tetragonal SmTe2 in P4/nmm / r2SCAN+rVV10 / nearest neighbours (Te–Te) 3.16 Å / nearest neighbours (Sm–Te) 3.22 Å
Lu2Sn2O7 (110) (Fd-3m)/InGaP2 (100) (P-4m2) [zincblende (110)] stack / r2SCAN+rVV10 / work of separation 0.93 J/m² / shortest distance across 1.64 Å / interface dipole -0.80 eV
InAlP2 in I-42d, at 600 K / r2SCAN / frequency below which heat is carried (50%) 41 cm-1 / frequency below which heat is carried (90%) 97 cm-1
tetragonal WRu3Al2 in P4/mmm, -2% biaxial strain in the (100) plane / HSE06 (remark: without LO-TO splitting) / highest zone-center phonon frequency 423 cm-1
antifluorite Li2Po / r2SCAN+rVV10 / energy above hull 0.0 meV/atom / cohesive energy 2.88 eV/atom / density 4.98 g/cm³ / formation energy with spin-orbit coupling -0.901 eV/atom
orthorhombic FeAl6 in Cmcm / r2SCAN / absorption of a small sphere in water (400 to 700 nm) 6.7 μm²/μm³ / absorption of a small sphere in water (700 to 1350 nm) 2.5 μm²/μm³
monoclinic C14H10P2 in P2_1/c / r2SCAN+D3(BJ)-ATM / volume 11.2 Å³/atom
tetragonal Y3ScRh4 in P4/mmm / r2SCAN / field gradient Vzz (Sc) 0.25 ×10²¹ V/m² / field gradient's asymmetry (Sc) 0.00 / quadrupole coupling size (Sc) 1.34 MHz / highest NQR line (Sc) 0.286 MHz
orthorhombic Tb6CoTe2 in Pmc2_1 / r2SCAN+rVV10 / states at the Fermi level 0.68 per eV per atom
MnAlSi in I4mm, Ga on Si's site, in the growth that favours it most / r2SCAN with HSE06 band edges / formation energy with Fermi level at valence band top (charge 0) 1.46 eV / formation energy with Fermi level at valence band top (charge -1) 1.47 eV
hexagonal Pt13Ag3 in P-6m2, Au substitutional on Pt (next to 2 Ag and 10 Pt), 1 in 26 / r2SCAN / substitution energy 0.20 eV
orthorhombic Na2CuAs in Cmcm / r2SCAN / quadrupole coupling size (Cu) 45.1 MHz / highest NQR line (Cu) 22.8 MHz / field gradient Vzz (As) 0.138 ×10²¹ V/m² / field gradient's asymmetry (As) 0.18 / quadrupole coupling size (As) 1.04 MHz / highest NQR line (As) 0.520 MHz